Simulation summary

CdGa2PbAs4 [I-42m, No. 121] by r²SCAN → Hill-averaged shear modulus GH 30.73 GPa, E_Hill 78.53 GPa, elastic stiffness coefficient c11 85.72 GPa, elastic stiffness coefficient c12 45.73 GPa, elastic stiffness coefficient c13 44.64 GPa, elastic stiffness coefficient c33 88.49 GPa
Ca2AgSbO6 [P21/m] by r²SCAN → band center of the strongest IR absorption 612 cm-1, band strength A of the most intense IR absorption 1016 km/mol, total IR intensity 7240 km/mol, highest polar LO phonon frequency 707 cm-1